Simulation summary

C₄₄H₂₂F₄N₄ (P-1, no. 2) / r2SCAN+rVV10 shifted to the HSE06 gap / refractive index at 589 nm (at 31° from c): 0.01 / refractive index at 589 nm (at 15° from a): 1.50 / refractive index at 589 nm (at 30° from b): 2.46
Au₉Sn (C2/m, no. 12) / r2SCAN meta-GGA / states at Fermi level with spin-orbit coupling: 0.30 per eV per atom